Simulation summary

Crystal & Symmetry & System & Functional & Result \\
\hline
YMgO(BO$_{3}$) & Pnma, #62 & - & r2SCAN meta-GGA & Fröhlich coupling constant α for electrons 3.49; binding energy of the electron polaron 193 meV; electron polaron mass 1.4 m_e; α$_{h}$ 7.05; effective longitudinal optical phonon frequency 52 meV \\
delafossite silver aluminium oxide & R$\bar{3}$m, #166 & Al monovacancy (VAl) & HSE06 hybrid DFT & charge-state transition level (2-/3-) referenced to the VBM 1.19 eV; charge-state transition level (2-/3-) under the CBM 1.62 eV \\